Calculated properties

r2SCAN meta-GGA predicts that SnGe (I2<sub>1</sub>2<sub>1</sub>2<sub>1</sub>, orthorhombic) has a DOS near E<sub>F</sub> (about ±0.2 eV) of 0.041 states/eV per atom.